beta-MnSe was studied in r2SCAN+rVV10, where its volume of the conventional unit cell equals 196.1 Å³, its number of formula units Z equals 4 and its volume per atom equals 24.51 Å³.

FePd [Pm-3m] was studied in r2SCAN meta-GGA (remark: not the ground state), where its cell volume V equals 28.06 Å³, its number of formula units Z equals 1 and its volume per atom equals 14.03 Å³.

ScSiY [I4/mmm] was studied in r2SCAN meta-GGA, where its conventional cell volume (Z = 4) equals 275.2 Å³ and its volume per atom equals 22.93 Å³.

Within DFT-LDA, HfTi3O8 [P2/m] is found to have a volume of the unit cell of 127.1 Å³, a number of formula units Z of 1 and a volume per atom of 10.59 Å³.

Within r2SCAN meta-GGA, IrNiZr [Imma] is found to have a unit cell volume (12 atoms) of 182.9 Å³.

AsFe2P [P-6m2] was studied in DFT (PBE), where its conventional cell volume equals 51.47 Å³ and its number of formula units Z equals 1.

Within DFT (PBEsol), AlB2-type ZrB2 [P6/mmm] is found to have a conventional cell volume (Z = 1) of 30.27 Å³.

Within PET-MAD-S 1.6 (machine-learned potential), ordered Cd0.5Hg0.5Se [R3m] is found to have a unit-cell volume (hexagonal axes, 12 atoms) of 352.0 Å³.

KLiNbO6Ta [R3] was studied in MACE-MPA-0 (machine-learned potential), where its unit cell volume (hexagonal axes) equals 395.5 Å³, its number of formula units Z equals 3 and its volume per atom equals 13.18 Å³.

Within DFT (PBEsol), FeInO8Ta2 [Cm] is found to have a unit cell volume of 325.6 Å³ and a number of formula units Z of 2.

Within DFT (PBE), CO2 [P6222] is found to have a unit-cell volume of 75.12 Å³ and a number of atoms in the cell of 9.

Within DFT-LDA, ordered Si0.5Ge0.25Sn0.25 [P-4m2] is found to have a unit-cell volume of 94.06 Å³, a number of atoms in the cell of 4 and a volume per atom of 23.51 Å³.